Simulation summary

DFT (LDA) gives indium vanadate (InVO₄) (space group Cmcm) a volume of the conventional unit cell (24 atoms) of 313.5 Å³ and a volume per atom of 13.06 Å³. PBE+D3(BJ) predicts that Ga₅Al₃S₈ (space group P3m1) has a unit cell volume of 341.7 Å³ and a number of formula units Z of 1. r2SCAN+rVV10 predicts that C21H12OSe2 (space group P2/c) (remark: doubtful: the cells may differ in a second way, such as a distortion that only some of them made, so their differences needn't come from the stated change) has a unit cell volume (Z = 2) of 755.3 Å³. DFT-r2SCAN gives In4N2PSb (space group P3m1) a unit cell volume (8 atoms) of 176.5 Å³ and a volume per atom of 22.06 Å³. DFT-r2SCAN predicts that CaSn₂Se₃ (space group C2/m) has a volume of the conventional unit cell (Z = 2) of 326.3 Å³ and a volume per atom of 27.19 Å³. r2SCAN+U predicts that Sr₂NpMoO₆ (space group P2₁/c) has a volume of the unit cell of 285.4 Å³ and a number of atoms in the cell of 20. HSEsol gives MgAg₇BeIn₂₃As₁₆Se₁₆ (space group P1) a unit cell volume of 1734 Å³ and a number of formula units Z of 1. DFT-HSE06 predicts that La₂TiN₂Te₂ (space group I4/mmm) has a unit cell volume (14 atoms) of 302.7 Å³ and a volume per atom of 21.62 Å³. DFT-r2SCAN predicts that V₁₁Pt (space group Immm) has a unit cell volume (24 atoms) of 319.2 Å³. r2SCAN+rVV10 predicts that Ru2In3 (space group I4/mmm) has a unit cell volume (Z = 2) of 174.2 Å³. DFT-PBEsol predicts that Nb₄W₂Co₈CuAg (space group Fmmm) has a unit cell volume of 823.1 Å³ and a number of formula units Z of 4. BEEF-vdW predicts that FeRu3 (space group I4/mmm) has a unit cell volume (8 atoms) of 107.4 Å³ and a volume per atom of 13.43 Å³.